Calculated properties

| Formula | Symmetry | Theory | Electron density-of-states effective mass [mₑ] | Effective density of states in the conduction band at 300 K [cm^-3] | Energy separation between the two lowest conduction bands [eV] | m_h [mₑ] | m_h* (DOS) [mₑ] | Valence band effective density of states N_v at 300 K [cm^-3] |
|---|---|---|---|---|---|---|---|---|
| triclinic C₁₆H₁₄CdN₆S₄ | P1̄ | r2SCAN+rVV10 | 8.7 | 6.4e+20 | 0.24 | 10 | 8.1 | 5.7e+20 |